DFT results

Formula	Symmetry	Functional	Result
As₂P₂Zn₄Zr	P4/mmm, tetragonal	LDA	unit-cell volume 167.4 Å³; number of formula units Z 1
C₂Hf₄N₃Zr	Imm2, orthorhombic	PBE	volume of the conventional unit cell 243.1 Å³; number of atoms in the cell 20